Simulation summary

Rh3 Ti2 Y1 in P4/mmm; r²SCAN; unit cell volume (6 atoms) 98.88 Å³; volume per atom 16.48 Å³
carbon diselenide (CSe₂) in C222₁; PBEsol+D3(BJ) (remark: doubtful: it relaxed to a cell whose proportions differ from the given one's by over 8%); unit-cell volume (24 atoms) 472.1 Å³; volume per atom 19.67 Å³
NiSi2 in Fm-3m; MACE-MPA-0 (machine-learned potential); unit-cell volume 161.6 Å³; number of atoms in the cell 12
Ag1 Cl3 Mg1 in P-31m; r²SCAN; cell volume V (10 atoms) 229.8 Å³; volume per atom 22.98 Å³
Bi3 Nb2 Ta1 in I4₁md; mBEEF; conventional cell volume 532.7 Å³; number of atoms in the cell 24
Al1 As3 Pt7 Sr2 in I-4m2; r²SCAN; volume of the unit cell (Z = 2) 483.3 Å³; volume per atom 18.59 Å³
Al2 Ga1 In2 Sb5 in R3m; PET-MAD-S 1.6 (machine-learned potential); unit cell volume (hexagonal axes) 946.2 Å³; number of formula units Z 3
La1 O6 Sb1 Zr1 in P312; GGA-PBEsol; unit cell volume (Z = 1) 129.3 Å³
In2 Ni3 Pd3 Sn4 in Imm2; r²SCAN; volume of the conventional unit cell 450.9 Å³; number of atoms in the cell 24
chromium(III) chloride (CrCl₃) in P6₃/mcm; r2SCAN+rVV10; unit cell volume 185.8 Å³; number of formula units Z 2; volume per atom 23.23 Å³
PZT 50/50 (Pb₂ZrTiO₆) in Fm-3m; PBE+U; volume of the unit cell (40 atoms) 544.4 Å³; volume per atom 13.61 Å³
rock-salt indium monotelluride; LDA; unit cell volume 227.2 Å³; number of formula units Z 4
Cl1 N1 Zn2 in Pna2₁; GGA-PBEsol; unit cell volume 260.0 Å³; number of formula units Z 4
In2PAs in P-4m2; PET-OMAD-S (machine-learned potential); conventional cell volume (8 atoms) 214.3 Å³
D022 titanium trialuminide; HSE12s; conventional cell volume 124.9 Å³; number of formula units Z 2; volume per atom 15.62 Å³
Al2 Ga1 Ge1 La2 in P-6m2; PET-OMat-S (machine-learned potential); volume of the conventional unit cell 144.7 Å³; number of atoms in the cell 6; volume per atom 24.11 Å³
Ni2 Ru3 Y1 in P6/mmm; GGA-PBEsol; volume of the conventional unit cell (6 atoms) 89.92 Å³
rock-salt barium telluride; GGA-PBE; unit cell volume (Z = 4) 354.7 Å³
As1 S3 Tl3 in R3m; PET-OMat-S (machine-learned potential); cell volume V (hexagonal axes, 21 atoms) 613.7 Å³
In1 Nb1 Ni1 in F-43m; r²SCAN; volume of the unit cell (Z = 4) 211.6 Å³
Fe1 Hf1 Mn1 Rh1 in P4/nmm; SevenNet-l3i5 (machine-learned potential); unit-cell volume 116.1 Å³; number of formula units Z 2; volume per atom 14.51 Å³
IrGe in Pnma; GGA-PBEsol; volume of the conventional unit cell (8 atoms) 123.6 Å³; volume per atom 15.46 Å³
Cl4 O1 U1 in I4/m; r2SCAN+D4; unit cell volume (12 atoms) 325.8 Å³; volume per atom 27.15 Å³
Ag3 Au2 Y3 in P-62m; r²SCAN; unit cell volume 181.2 Å³; number of atoms in the cell 8